CuGa2AsTe2 in I-4m2, tetragonal, free carriers (electrons) by r2SCAN with spin–orbit coupling (remark: The undoped crystal's own electrons and holes change the coefficient by 10 μV/K or more up to 10¹⁸ per cm³ at 600 K and up to 10¹⁹ at 900 K, and the second set's often at heavier doping and lower temperature too. Those values hang on the gap, and on giving electrons and holes the same relaxation time. r2SCAN usually makes a gap too narrow. HSE06 gives these bands a gap of 0.77 eV) → highest power factor over relaxation time (300 K) 13 ×10¹⁰ W/(m K² s), highest power factor over relaxation time (600 K) 34 ×10¹⁰ W/(m K² s), highest power factor over relaxation time (900 K) 56 ×10¹⁰ W/(m K² s)
Ca2RuCu3Ge4 in P-4m2, tetragonal by r2SCAN → quadrupole coupling size (Ru) 50.6 MHz, highest NQR line (Ru) 15.2 MHz
Ba3Ta6Si4O26 in P-62m, hexagonal, neutral V(Si) center, Si-rich by r2SCAN → defect formation energy 13.1 eV
V9O17 in P-1 by r2SCAN+U → elastic constant (C11) 351 GPa, elastic constant (C12) 156 GPa, elastic constant (C13) 145 GPa, elastic constant (C22) 393 GPa, elastic constant (C23) 119 GPa, elastic constant (C33) 354 GPa
TlTbSe2 in R-3m, electrons by r2SCAN with spin–orbit coupling → Seebeck coefficient at 900 K (doping 1e+18 per cm³) -792 μV/K, Seebeck coefficient at 900 K (doping 1e+19 per cm³) -596 μV/K, Seebeck coefficient at 900 K (doping 1e+20 per cm³) -398 μV/K, Seebeck coefficient at 900 K (doping 1e+21 per cm³) -207 μV/K
RbBe2(BO3)F2 in R-3c, electrons by HSE06 with spin–orbit coupling → Seebeck coefficient at 900 K (doping 1e+18 per cm³) -562 μV/K, Seebeck coefficient at 900 K (doping 1e+19 per cm³) -365 μV/K, Seebeck coefficient at 900 K (doping 1e+20 per cm³) -180 μV/K
Au2InSbSe4 in P1, triclinic by r2SCAN+rVV10 → energy of formation -0.2 eV/atom
Cs3AsTe3 in P213, cubic by r2SCAN+rVV10 → density 4.17 g/cm³, energy above competing phases 38 meV/atom, cohesive energy 2.76 eV/atom
Cu2Ga2Te3S in C2, electrons by HSE06 with spin–orbit coupling → Seebeck coefficient at 600 K (doping 1e+18 per cm³) -434 μV/K, Seebeck coefficient at 600 K (doping 1e+19 per cm³) -259 μV/K, Seebeck coefficient at 600 K (doping 1e+20 per cm³) -133 μV/K, Seebeck coefficient at 600 K (doping 1e+21 per cm³) -66 μV/K
NaVH3BP2O10 in C2/c, monoclinic by r2SCAN+U → Neel temperature 1.8 K, mean field temperature 2.9 K, Curie Weiss temperature -2.8 K, magnon bandwidth 0.78 meV, fastest magnon speed 0.50 km/s, slowest magnon speed 0.13 km/s
Fe2IrSi in Immm by r2SCAN → permittivity at 633 nm (ε1) 1.3, permittivity at 633 nm (ε2) 19
TaFePd6 in P4/mmm by r2SCAN → states at Fermi level with spin-orbit coupling 0.35 per eV per atom
Ga2Te3 in Cc, monoclinic, Sn(Ga) center, site 4a at 0.03 0.25 0.5 by r2SCAN+rVV10 with HSE06 band edges → unpaired electrons (charge +1) 0.00, unpaired electrons (charge 0) 1, unpaired electrons (charge -1) 0.00
Nb12Sn3Ge in Pmmm by r2SCAN → energy of formation -0.2 eV/atom
ordered Mg1.5Cd0.5Rh2Ge in Cm, monoclinic by WC → theoretical band gap 0.0 eV
Ag2CuTaTe4 in P-42m, tetragonal, at 3 GPa by r2SCAN → lowest optical phonon at the zone centre (negative if imaginary) 36.21 cm⁻¹, mean electronic relative permittivity 8.107, long-wavelength refractive index (mean over directions) 2.847
Ti3BC in Cmcm, orthorhombic by r2SCAN → net moment 0.0 μB/atom
C40 TaGe2, (11-21) slab by the study of adsorption in HSE06+D4 (starting from r2SCAN's structures) → adsorption energy of H by HSE06+D4 -0.41 eV
NbFePt3 in C2/c, monoclinic by r2SCAN with spin–orbit coupling → magnetic anisotropy constant 0.26 MJ/m³, magnetic anisotropy energy 0.12 meV per magnetic atom, magnetic anisotropy field 1.3 T, magnetic hardness parameter 1.17, bound on the energy product 47 kJ/m³, spin magnetisation 0.49 T
Hf3ZrCN3 in Pm-3m, cubic by r2SCAN → lattice constant a 4.569 Å, density 11.85 g/cm³, mean distance to the nearest neighbour 2.285 Å
BaCuAs2 in Fmm2 by r2SCAN → unscreened plasma energy of free electrons 3.04 eV, least unscreened plasma energy over polarisations 1.07 eV, lowest plasmon 12.73 eV, sunlight absorbed by an opaque piece 60 %, width of hyperbolic range 0.40 eV
amorphous (ZrO2)0.45(HfO2)0.36(MgO)0.19 by r2SCAN+rVV10 (remark: a learned potential made the glass; this method failed its lab check; its conductivities tend to be low) → Allen-Feldman thermal conductivity (600 K) 1.08 W/(m K)
Cs2DyTmSe4 in P2/m by r2SCAN+rVV10 shifted to the HSE06 gap → refractive index at 589 nm (perpendicular to the ab plane) 2.37, refractive index at 589 nm (along b) 2.46, refractive index at 589 nm (along a) 2.46
YRu3B2 in P6/mmm, hexagonal by r2SCAN → absorption of a small sphere in water (400 to 700 nm) 17 μm²/μm³, absorption of a small sphere in water (700 to 1350 nm) 4.6 μm²/μm³